DFT results

According to PBEsol, Hf3V5Zn2 (Amm2) has a cell volume V of 313.6 Å³ and a number of formula units Z of 2.
At the HSE06 level, NaBaInAs₂ (Cmc2₁, No. 36) shows a cell volume V (20 atoms) of 559.0 Å³ and a volume per atom of 27.95 Å³.
At the r²SCAN level, Zn3Ga2Al2 (P-1) shows a cell volume V (Z = 1) of 118.3 Å³ and a volume per atom of 16.90 Å³.
At the r²SCAN level, Al₅Sb₄As (I4̄, No. 82) shows a cell volume V of 560.3 Å³, a number of formula units Z of 2 and a volume per atom of 28.02 Å³.
According to PBEsol, NaAg₃HfTe₄ (P4̄3m, No. 215) has a cell volume V of 279.9 Å³, a number of formula units Z of 1 and a volume per atom of 31.10 Å³.
At the r²SCAN level, La₂Ti₃O₉ (Imma, No. 74) shows a cell volume V (Z = 4) of 707.8 Å³.
According to MACE-MPA-0 (machine-learned potential), Cs₃Au₂Br (P4/mmm, No. 123) has a cell volume V of 247.9 Å³ and a number of atoms in the cell of 6.
At the r²SCAN level, Lu₄Y₂Os₉Al₃ (R3̄m, No. 166) shows a cell volume V (hexagonal axes, 54 atoms) of 950.4 Å³ and a volume per atom of 17.60 Å³.
According to LDA+SOC, Fr2NaTlF6 (Fm-3m) has a cell volume V (Z = 4) of 696.8 Å³.
At the r²SCAN level, ZnHfF₆ (Fm3̄m, No. 225) shows a cell volume V (Z = 4) of 517.4 Å³.
According to r²SCAN, Pb₂Sn₂Se₂STe (Cm, No. 8) has a cell volume V of 470.2 Å³ and a number of formula units Z of 2.
At the MACE-MPA-0 (machine-learned potential) level, HfZrPt2Ga4 (Amm2) shows a cell volume V of 271.2 Å³, a number of formula units Z of 2 and a volume per atom of 16.95 Å³.
At the r2SCAN+rVV10 level, La₃RuBi (Pm, No. 6) shows a cell volume V of 307.9 Å³ and a number of atoms in the cell of 10.
According to r²SCAN, Al₂SiTe (I4̄2d, No. 122) has a cell volume V of 422.9 Å³, a number of formula units Z of 4 and a volume per atom of 26.43 Å³.
At the r²SCAN level, ZrGeSiO6 (P2) shows a cell volume V of 163.8 Å³ and a number of formula units Z of 1.
At the r²SCAN level, LiPtSb (P6₃/mmc, No. 194) shows a cell volume V of 106.1 Å³ and a number of atoms in the cell of 6.
According to r2SCAN+D3(BJ), RhClI₂ (C2/m, No. 12) has a cell volume V of 477.2 Å³, a number of formula units Z of 4 and a volume per atom of 29.83 Å³.
According to r²SCAN, CuHg₂GaTeS₃ (P1, No. 1) has a cell volume V (Z = 1) of 192.7 Å³.
At the r²SCAN level, CsZr₄O₄(AsO₄)₃ (P4̄2m, No. 111) shows a cell volume V (24 atoms) of 585.6 Å³.
According to r²SCAN, V₂WMo (Fm3̄m, No. 225) has a cell volume V (16 atoms) of 229.5 Å³.
According to r²SCAN, LaYPdTe₂S (Cmcm, No. 63) has a cell volume V of 620.4 Å³ and a number of atoms in the cell of 24.
At the LDA level, CsK₂I₃ (P3̄m1, No. 164) shows a cell volume V of 262.9 Å³ and a number of atoms in the cell of 6.
According to r²SCAN, Ti7N8 (Fm-3m) has a cell volume V (60 atoms) of 592.8 Å³.
According to PBEsol, GeHf₂C₃ (P3m1, No. 156) has a cell volume V of 173.3 Å³, a number of formula units Z of 2 and a volume per atom of 14.44 Å³.
At the r2SCAN+rVV10 level, TaNi6In (P4/mmm) shows a cell volume V (8 atoms) of 97.05 Å³ and a volume per atom of 12.13 Å³.
According to PBE, alpha-Al₂O₃ (R3̄c, No. 167) has a cell volume V (hexagonal axes, 30 atoms) of 262.6 Å³ and a volume per atom of 8.755 Å³.
According to r²SCAN, Hf₂Rh₂SnTe (P4̄m2, No. 115) has a cell volume V (Z = 1) of 123.3 Å³ and a volume per atom of 20.55 Å³.
At the r²SCAN level, TbZr2Te4 (C2/m) shows a cell volume V (14 atoms) of 418.6 Å³.
At the HSE06 level, Cd2Hg4Se3S3 (P1) shows a cell volume V of 331.1 Å³ and a number of atoms in the cell of 12.
According to PBEsol, NiAgAl2 (Fm-3m) has a cell volume V (16 atoms) of 219.7 Å³.
According to r²SCAN, Pb₄CdTe₅ (I4/m, No. 87) has a cell volume V of 670.8 Å³, a number of formula units Z of 2 and a volume per atom of 33.54 Å³.
According to PBE+D3(BJ), HfZrS2Se2 (Pm) has a cell volume V of 138.6 Å³ and a number of atoms in the cell of 6.